First-principles data

| compound | symmetry | system | functional | electronic permittivity, as AMSET was given it |
|---|---|---|---|---|
| InGa2Te3 | C2/m | - | perturbation theory (r²SCAN) | 7.9 |
| Te2Se3Br | P-1 | - | perturbation theory (r²SCAN) | 11.3 |
| half-Heusler ZrPdPb | - | temperature: 900, bands: hse06, carriers: holes, doping: 19 | perturbation theory (r²SCAN) | 20.6 |